Calculated properties

When chromium disulfide (R-3m, #166) is calculated with r2SCAN+rVV10, the calculated monolayer band gap is 0.00 eV.
When Al3Pt2Si (Cmc21, #36) is calculated with r²SCAN, the ρ_calc is 8.52 g/cm3, the energy relative to competing phases is 116 meV/atom, the E_coh is 5.25 eV per atom and the density of states at the Fermi level is 0.37 per eV per atom.
When Ta4TiS10 (R3m, #160) is calculated with r2SCAN+rVV10, the Ta-projected spin moment magnitude from a calculation with spin-orbit coupling is 0.20 μ_B and the total spin moment M_spin with spin–orbit coupling (SOC) is 1.79 μB per formula unit.
We ran PET-OMat-S (machine-learned potential) on Bi2Zn2Sr (I4/mmm, #139) and found that its elastic stiffness coefficient c44 is 17.52 GPa, its highest phonon frequency at q = 0 for the cell used in the calculation is 219.7 cm⁻¹ and its polycrystalline Poisson's ratio ν (Hill average) is 0.377.